PtCuF₆ in No. 2, at 300 K / DFT (r2SCAN) / lattice thermal conductivity within one 100 nm grain (a) 2.6 W/(m K) / lattice thermal conductivity within one 100 nm grain (b) 2.5 W/(m K) / lattice thermal conductivity within one 100 nm grain (c) 2.6 W/(m K)